Simulation summary

1. TiIr3Te6 (space group P-31c): r²SCAN density 9.61 g/cm³, energy above competing phases 59 meV/atom, cohesive energy 4.41 eV/atom, states at Fermi level 0.41 per eV per atom
2. KI2O5F (space group Cm, #8): r2SCAN+rVV10 density 3.92 g/cm³, energy above competing phases 60 meV/atom, cohesive energy 2.99 eV/atom
3. Bi2SrO4 (space group C2/m, #12): GGA-PBEsol density 7.44 g/cm³; vs lab value: density 7.392 g/cm³ (from XRD lattice parameters)
4. Sr3Bi2Fe2O9 (space group Imm2): r2SCAN+rVV10 density 6.63 g/cm³, energy above competing phases 43 meV/atom, cohesive energy 5.07 eV/atom, states at Fermi level 0.14 per eV per atom
5. CrRbCl3 (space group Cc, #9): r2SCAN+U density 3.08 g/cm³, energy above competing phases -8 meV/atom
6. NiRb4O3 (space group R3, #146): r²SCAN density 4.13 g/cm³, energy above competing phases 71 meV/atom, cohesive energy 3.16 eV/atom
7. CSi2 (space group P3m1, #156): GGA-PBEsol density 2.983 g/cm³, mean distance to the nearest neighbour 1.961 Å, lattice constant a 3.190 Å, lattice constant c 8.610 Å, mean distance from the C site to its 4 nearest neighbours 1.923 Å
8. PbSeO3 (space group R3m): GGA-PBE density 6.05 g/cm³, energy above competing phases 31 meV/atom, cohesive energy 3.99 eV/atom; vs lab value: PbSeO3 (monoclinic, P21/m): density 7 g/cm³ (298 K)
9. Y(OH)Se (space group P63mc): r2SCAN+rVV10 density 4.81 g/cm³, cohesive energy 5.26 eV/atom
10. OsReB4 (space group P-6m2, #187): GGA-PBE density 12.74 g/cm³, energy above competing phases -26 meV/atom, cohesive energy 7.22 eV/atom, states at Fermi level 0.15 per eV per atom
11. PdCs2H2 (space group I4/mmm, #139): r²SCAN density 4.60 g/cm³, energy above competing phases -10 meV/atom, cohesive energy 2.33 eV/atom
12. CuBiNdO4 (space group I4mm, #107): vdW-DF3-opt2 density 8.21 g/cm³, energy above competing phases 11 meV/atom, states at Fermi level 0.11 per eV per atom